r2SCAN meta-GGA gives HfZr₂Ni₄Bi₂Sb₂ [I4̄2m] an average on-site force constant of Hf of 176 N/m, an average on-site force constant of Zr of 191 N/m, an average on-site force constant of Ni of 139 N/m, an average on-site force constant of Bi of 156 N/m and an average on-site force constant of Sb of 171 N/m. r2SCAN meta-GGA gives TaPtGa [F4̄3m] an average on-site force constant of Ta of 265 N/m, an average on-site force constant of Pt of 268 N/m and an average on-site force constant of Ga of 142 N/m. r2SCAN meta-GGA predicts that SrPd₂P₂ [I4/mmm] has an average on-site force constant of Sr of 98 N/m, an average on-site force constant of Pd of 54 N/m and an average on-site force constant of P of 125 N/m. r2SCAN meta-GGA predicts that Mg31ZnO32 [Pm-3m] has an average on-site force constant of Mg of 193 N/m, an average on-site force constant of Zn of 154 N/m and an average on-site force constant of O of 200 N/m. r2SCAN meta-GGA predicts that CuAu₂PS₄ [P1] has an average on-site force constant of Cu of 52 N/m, an average on-site force constant of Au of 103 N/m, an average on-site force constant of P of 295 N/m and an average on-site force constant of S of 160 N/m. r2SCAN meta-GGA gives MgZnS₂ [Pmc2₁] an average on-site force constant of Mg of 117 N/m, an average on-site force constant of Zn of 105 N/m and an average on-site force constant of S of 140 N/m. r2SCAN meta-GGA gives SrSc₂O₄ [Fd3̄m] an average on-site force constant of Sr of 177 N/m, an average on-site force constant of Sc of 226 N/m and an average on-site force constant of O of 169 N/m. r2SCAN meta-GGA predicts that pyrite-type OsTe₂ has an average on-site force constant of Os of 264 N/m and an average on-site force constant of Te of 213 N/m. r2SCAN meta-GGA gives SrRuF₆ [C2] an average on-site force constant of Sr of 111 N/m, an average on-site force constant of Ru of 718 N/m and an average on-site force constant of F of 133 N/m. r2SCAN meta-GGA gives Ti₈ON₇ [Fm3̄m] an average on-site force constant of Ti of 218 N/m, an average on-site force constant of O of 146 N/m and an average on-site force constant of N of 248 N/m. r²SCAN+U gives MnZr₂TaO₈ [C2/m] an average on-site force constant of Mn of 255 N/m, an average on-site force constant of Zr of 324 N/m, an average on-site force constant of Ta of 431 N/m and an average on-site force constant of O of 205 N/m. r2SCAN meta-GGA predicts that La₃UO₆Cl₃ [P6₃/m] has an average on-site force constant of La of 147 N/m, an average on-site force constant of U of 565 N/m, an average on-site force constant of O of 156 N/m and an average on-site force constant of Cl of 59 N/m. r²SCAN+U gives brownmillerite-type Ca₂MnGaO₅ [Pnma] an average on-site force constant of Ca of 125 N/m, an average on-site force constant of Mn of 311 N/m, an average on-site force constant of Ga of 360 N/m and an average on-site force constant of O of 176 N/m. r²SCAN+rVV10 gives C12H10MnN4O10 [C2/c] an average on-site force constant of Mn of 144 N/m, an average on-site force constant of C of 821 N/m, an average on-site force constant of O of 455 N/m, an average on-site force constant of N of 629 N/m and an average on-site force constant of H of 194 N/m. r²SCAN+rVV10 gives CsYbS₂ [R3̄m] an average on-site force constant of Cs of 37 N/m, an average on-site force constant of Yb of 126 N/m and an average on-site force constant of S of 88 N/m. r2SCAN meta-GGA gives NaCaSiO₃(OH) [P2₁] an average on-site force constant of Na of 56 N/m, an average on-site force constant of Ca of 144 N/m, an average on-site force constant of H of 176 N/m, an average on-site force constant of Si of 739 N/m and an average on-site force constant of O of 298 N/m. r²SCAN+rVV10 gives HfSeS [P3m1] an average on-site force constant of Hf of 175 N/m, an average on-site force constant of Se of 130 N/m and an average on-site force constant of S of 134 N/m. r2SCAN meta-GGA gives SrBiVO₅ [P1̄] an average on-site force constant of Sr of 106 N/m, an average on-site force constant of Bi of 225 N/m, an average on-site force constant of V of 807 N/m and an average on-site force constant of O of 209 N/m. r2SCAN meta-GGA gives TiGe₂O₆ [C2/c] an average on-site force constant of Ti of 393 N/m, an average on-site force constant of Ge of 585 N/m and an average on-site force constant of O of 288 N/m.